First-principles data

Calculations on Pt4Ag5 in No. 139 with r²SCAN yield a crystallographic density Dx of 15.00 g/cm3, a decomposition energy (negative if stable) of 96 meV per atom, a cohesive energy of 4.10 eV per atom and a total density of states (TDOS) at EF of 0.66 per eV per atom.
Calculations on K2O in No. 62 with HSE yield a calculated smallest valence-to-conduction band separation at the same k-point of 3.67 eV.
With MACE-MPA-0 (machine-learned potential), we obtain for D022 VAl3 in I4/mmm (-1.6% uniaxial strain along [110]) (remark: without LO-TO splitting) a highest Γ-point phonon frequency of 355 cm-1.
Calculations on RaBaSiSeS3 in No. 62 with r²SCAN yield an electronic part of the relative permittivity at the r²SCAN level of 4.62.